Computed values

vdW-DF3-opt2 gives CrF₆ (space group R3̄) (pressurized to 4 GPa) a softest optical mode frequency at q = 0 (negative if unstable) of 131.9 1/cm. PET-OMat-S (machine-learned potential) predicts that LaPd5Al2 (space group I4/mmm) has a softest optical mode frequency at q = 0 (negative if unstable) of 73.98 1/cm. rVV10 predicts that ScIn₃Se₄Te₂ (space group Cm) has a softest optical mode frequency at q = 0 (negative if unstable) of 26.27 1/cm. HSE06 hybrid DFT predicts that Os3As2 (space group P-3m1) (+4.5% shear strain between [0001] and [11-20]) has a softest optical mode frequency at q = 0 (negative if unstable) of 81.78 1/cm. DFT (PBEsol) gives HfCuSn (space group P63mc) (+1% uniaxial strain along [1-100]) a softest optical mode frequency at q = 0 (negative if unstable) of 91.48 1/cm. r2SCAN+D3(BJ) gives BeTe (space group P4/nmm) a softest optical mode frequency at q = 0 (negative if unstable) of 72.81 1/cm, a κl,avg (300 K) of 18.93 W m⁻¹ K⁻¹, a κ_lat ⊥ c at room temperature of 27.59 W m⁻¹ K⁻¹, a κL along the c axis at room temperature of 1.599 W m⁻¹ K⁻¹ and a Tr(κL)/3 at room temperature with zero isotopic mass variance of 20.16 W m⁻¹ K⁻¹. r2SCAN meta-GGA gives Ni2AuCd (space group P4/mmm) (-0.5% uniaxial strain along [100]) a softest optical mode frequency at q = 0 (negative if unstable) of 88.78 1/cm. r2SCAN meta-GGA gives LiAuCl₂ (space group I4̄2d) a softest optical mode frequency at q = 0 (negative if unstable) of -76.03 1/cm, an average ε∞ of 3.556 and an orientationally averaged refractive index in the long-wavelength limit of 1.886.